Computed values

Crystal & Space group & System & Theory & Remark & Result \\
\hline
Pr4Ga2O9 & P21/c & interstitial O & r2SCAN with HSE06 band edges & - & number of unpaired electrons per defect of charge +2 0.00; number of unpaired electrons per defect of charge +1 1; number of unpaired electrons per defect of charge 0 0.00; number of unpaired electrons per defect of charge -2 0.00 \\
Sr$_{2}$SnS$_{4}$ & Ama2 & antisite tin on the sulfur sublattice, 8c site (0.05, 0.27, 0.16) & r2SCAN+rVV10 with HSE06 band edges & - & number of unpaired electrons per defect of charge +3 1; number of unpaired electrons per defect of charge +2 0.00; number of unpaired electrons per defect of charge 0 0.00; number of unpaired electrons per defect of charge -1 1; number of unpaired electrons per defect of charge -2 0.00 \\
indium gallium zinc oxide & R3m & substitutional platinum on the indium site & r2SCAN with HSE06 band edges & further charges may be stable & number of unpaired electrons per defect of charge +1 0.00; number of unpaired electrons per defect of charge 0 1 \\
ordered Hg$_{0.5}$Cd$_{0.5}$O & R-3m & substitutional nitrogen on the oxygen site & r2SCAN with HSE06 band edges & - & number of unpaired electrons per defect of charge +1 2; number of unpaired electrons per defect of charge 0 1; number of unpaired electrons per defect of charge -1 0.00 \\
sodium dipotassium citrate & P-1 & substitutional chlorine on the oxygen site, 2i site at (0.41, 0.09, 0.2) & r2SCAN+rVV10 with HSE06 band edges & - & number of unpaired electrons per defect of charge +1 0.00; number of unpaired electrons per defect of charge 0 1; number of unpaired electrons per defect of charge -1 0.00 \\
Bi$_{3}$InMo$_{2}$O$_{12}$ & C2/c & antisite molybdenum on the indium sublattice & r2SCAN with HSE06 band edges & - & number of unpaired electrons per defect of charge +3 0.00; number of unpaired electrons per defect of charge +2 1; number of unpaired electrons per defect of charge +1 2; number of unpaired electrons per defect of charge 0 3 \\
K5Na3Mo4O16 & P1 & K on Na's site, site 1a at 0.34 0.67 0.68 & r2SCAN with HSE06 band edges & - & number of unpaired electrons per defect of charge +1 1; number of unpaired electrons per defect of charge 0 0.00 \\
wurtsalt ZnZrN2 & P3m1 & Nb on Zr's site & r2SCAN with HSE06 band edges & further charges may be stable & number of unpaired electrons per defect of charge +1 0.00; number of unpaired electrons per defect of charge 0 1; number of unpaired electrons per defect of charge -1 2 \\
Ag2SnTeSe2 & Cmc21 & Sn vacancy & r2SCAN+rVV10 with HSE06 band edges & - & number of unpaired electrons per defect of charge 0 0.00; number of unpaired electrons per defect of charge -1 1 \\
Mg$_{2}$HgCdS$_{4}$ & I-42m & substitutional nitrogen on the sulfur site & r2SCAN with HSE06 band edges & - & number of unpaired electrons per defect of charge +3 0.00; number of unpaired electrons per defect of charge +2 1; number of unpaired electrons per defect of charge +1 0.00; number of unpaired electrons per defect of charge -1 0.00 \\
strontium orthostannate & Cmce & substitutional chromium on the tin site & r2SCAN with HSE06 band edges & - & number of unpaired electrons per defect of charge +2 0.00; number of unpaired electrons per defect of charge +1 1; number of unpaired electrons per defect of charge 0 2; number of unpaired electrons per defect of charge -1 3 \\
SrZn$_{2}$(AsO$_{4}$)$_{2}$ & P2$_{1}$/c & substitutional lithium on the strontium site & r2SCAN with HSE06 band edges & - & number of unpaired electrons per defect of charge +1 0.00; number of unpaired electrons per defect of charge 0 1; number of unpaired electrons per defect of charge -1 0.00 \\
hexagonal InGaO$_{3}$ & - & substitutional magnesium on the gallium site & r2SCAN with HSE06 band edges & - & number of unpaired electrons per defect of charge +1 0.00; number of unpaired electrons per defect of charge 0 1; number of unpaired electrons per defect of charge -1 0.00 \\
gallium vanadate & C2/m & antisite vanadium on the gallium sublattice & r2SCAN with HSE06 band edges & - & number of unpaired electrons per defect of charge +2 0.00; number of unpaired electrons per defect of charge +1 1; number of unpaired electrons per defect of charge 0 2; number of unpaired electrons per defect of charge -1 3 \\
Zn$_{3}$GaAlSe$_{6}$ & R3 & substitutional nickel on the zinc site & r2SCAN with HSE06 band edges & - & number of unpaired electrons per defect of charge +1 3; number of unpaired electrons per defect of charge 0 2; number of unpaired electrons per defect of charge -1 1 \\
CuScHfS$_{4}$ & Imma & antisite copper on the scandium sublattice & r2SCAN with HSE06 band edges & further charges may be stable & number of unpaired electrons per defect of charge -1 1; number of unpaired electrons per defect of charge -2 0.00 \\
Cu$_{2}$In$_{2}$TeS$_{3}$ & C2 & antisite copper on the indium sublattice & r2SCAN with HSE06 band edges & further charges may be stable & number of unpaired electrons per defect of charge -1 1; number of unpaired electrons per defect of charge -2 0.00 \\
Y$_{3}$IrO$_{6}$ & R-3 & missing yttrium atom & r2SCAN with HSE06 band edges & further charges may be stable & number of unpaired electrons per defect of charge -1 2; number of unpaired electrons per defect of charge -2 1; number of unpaired electrons per defect of charge -3 0.00 \\
Ti$_{3}$O$_{3}$N$_{2}$ & Cmcm & titanium self-interstitial & r2SCAN with HSE06 band edges & further charges may be stable & number of unpaired electrons per defect of charge +4 0.00; number of unpaired electrons per defect of charge +3 1; number of unpaired electrons per defect of charge +2 2 \\
strontium metavanadate & C2/m & strontium self-interstitial & r2SCAN with HSE06 band edges & further charges may be stable; The perfect crystal gains by a distortion that a defect or a carrier set off in another calculation, so it is probably unstable at 0 K, and these numbers are for the undistorted form & number of unpaired electrons per defect of charge +2 0.00; number of unpaired electrons per defect of charge +1 1 \\
ZrP2S6 & P42/m & O on S's site, site 8k at 0.21 0.31 0.18 & r2SCAN with HSE06 band edges & - & number of unpaired electrons per defect of charge +1 1; number of unpaired electrons per defect of charge 0 0.00 \\
Hg3CdS4 & Pmn21 & V on Cd's site & r2SCAN+rVV10 with HSE06 band edges & further charges may be stable & number of unpaired electrons per defect of charge +3 0.00; number of unpaired electrons per defect of charge +2 1; number of unpaired electrons per defect of charge +1 2 \\
Nb$_{2}$SiTe$_{4}$ & P2$_{1}$/c & substitutional fluorine on the tellurium site, site multiplicity 4, Wyckoff letter e, coordinates 0.38 0.52 0.62 & r2SCAN+rVV10 with HSE06 band edges & - & number of unpaired electrons per defect of charge 0 1; number of unpaired electrons per defect of charge -1 0.00 \\
luzonite-type In$_{0.75}$Ga$_{0.25}$As & P-43m & substitutional cobalt on the gallium site & r2SCAN+rVV10 with HSE06 band edges & further charges may be stable & number of unpaired electrons per defect of charge -1 3 \\
β-K2SO4-type barium orthosilicate & - & substitutional nickel on the silicon site & r2SCAN with HSE06 band edges & - & number of unpaired electrons per defect of charge +2 0.00; number of unpaired electrons per defect of charge -1 3; number of unpaired electrons per defect of charge -2 2; number of unpaired electrons per defect of charge -3 1; number of unpaired electrons per defect of charge -4 0.00 \\
Ba$_{4}$In$_{2}$Te$_{2}$Se$_{5}$ & P4/mbm & substitutional nitrogen on the tellurium site & r2SCAN+rVV10 with HSE06 band edges & - & number of unpaired electrons per defect of charge +1 0.00; number of unpaired electrons per defect of charge 0 1; number of unpaired electrons per defect of charge -1 0.00 \\
eulytine-type bismuth germanate & - & germanium self-interstitial & r2SCAN with HSE06 band edges & - & number of unpaired electrons per defect of charge +4 0.00; number of unpaired electrons per defect of charge +2 0.00; number of unpaired electrons per defect of charge 0 0.00; number of unpaired electrons per defect of charge -2 0.00; number of unpaired electrons per defect of charge -3 1; number of unpaired electrons per defect of charge -4 0.00 \\
Ag$_{3}$BiCd$_{2}$O$_{6}$ & C2/m & antisite silver on the cadmium sublattice & r2SCAN with HSE06 band edges & - & number of unpaired electrons per defect of charge 0 1 \\
CdZn4Te4Se & Imm2 & V on Zn's site, site 4d at 0 0.4 0.03 & r2SCAN+rVV10 with HSE06 band edges & - & number of unpaired electrons per defect of charge +1 2; number of unpaired electrons per defect of charge 0 3 \\
half-Heusler DyNiBi & - & substitutional oxygen on the bismuth site & r2SCAN with HSE06 band edges & - & number of unpaired electrons per defect of charge 0 1; number of unpaired electrons per defect of charge -1 0.00 \\
Nb$_{3}$SBr$_{7}$ & P3m1 & hydrogen interstitial & r2SCAN+rVV10 with HSE06 band edges & - & number of unpaired electrons per defect of charge +1 0.00; number of unpaired electrons per defect of charge 0 1; number of unpaired electrons per defect of charge -1 0.00 \\
In$_{2}$Te$_{2}$Se & Cc & antisite selenium on the indium sublattice, site 4a: 0.05 0.26 0.51 & r2SCAN+rVV10 with HSE06 band edges & - & number of unpaired electrons per defect of charge +2 1; number of unpaired electrons per defect of charge +1 0.00; number of unpaired electrons per defect of charge 0 1; number of unpaired electrons per defect of charge -1 0.00 \\